Calculations on Pb$_{2}$MnPuO$_{6}$ [#12] with r²SCAN+U yield a ΔE$_{hull}$ of 95 meV/atom, a density of 9.41 g/cc and an E$_{form}$ (SOC) of -2.090 eV atom⁻¹.
Calculations on the Zr$_{5}$Te$_{4}$/6H-SiC(0001) metal-semiconductor junction with r²SCAN with HSE06 band edges (remark: this method failed its lab check) yield a Schottky barrier Φ$_{n}$ of 0.86 eV and a Schottky barrier Φ$_{p}$ of 2.05 eV.
With HSE06 hybrid DFT, we obtain for LaFeSi [#129] ((100)-plane biaxial strain: +1.5%) an atomic volume of 20.9 Å^3/atom.
With r²SCAN+rVV10 with HSE06 band edges, we obtain for F on O's site in K4Ru2OCl10 [I4/mmm] a PL band width W(300 K) for hole capture by the 0 state of 0.26 eV.
Calculations on a (111)-oriented surface of BaSrCa$_{2}$Te$_{4}$ [#10] (BaSrCa$_{2}$Te$_{4}$ termination above BaSrCa$_{2}$Te$_{4}$) with r²SCAN+rVV10 yield a displacement of surface calcium atoms away from the middle of the slab of -0.17 Å, a displacement of surface barium atoms away from the middle of the slab of 0.10 Å and a displacement of surface strontium atoms away from the middle of the slab of -0.11 Å.
With r²SCAN+rVV10 shifted to the HSE06 gap, we obtain for RbPdPaS$_{3}$ [#63] a long-wavelength limit of the optical refractive index n$_{∞}$ of 2.72, an electronic dielectric constant of 7.42, a real refractive index (589 nm) of 3.40, a long-wavelength refractive-index anisotropy of 0.647, a birefringence at 589 nm of 1.895 and a direct optical absorption onset E$_{onset}$ at 1 μm⁻¹ of 1.89 eV.
Calculations on K4LaNp3S8 [R-3m] with r²SCAN+rVV10 yield a magnetic moment per atom of 0.75 Bohr magnetons per atom.
Calculations on amorphous HfO$_{2}$ with a crystalline NbYC$_{2}$ metal gate with r²SCAN with HSE06 band edges (remark: a learned potential made the glass; doubtful) yield a Schottky barrier Φ$_{p}$ of 4.431 eV.
With HSE06 hybrid DFT, we obtain for a (11-20)-oriented surface of trigonal K$_{2}$SiH$_{6}$ (10.6 Å thick) a surface electron affinity of 1.97 eV.
Calculations on NbFeSi [#11] with r2SCAN meta-GGA yield a largest magnetic moment from the spin density integrated over an atomic sphere of 2.25 Bohr magnetons.
With r²SCAN+rVV10, we obtain for CeSb$_{3}$S$_{6}$ [#11] an effective mass of holes in the b direction of 4.3 m₀ and a hole effective mass along the a axis of 48 m₀.
Calculations on a (10-18)-oriented surface of Na$_{3}$CaLaN [#156] with r²SCAN+rVV10 yield a specific surface energy of 0.54 J/m².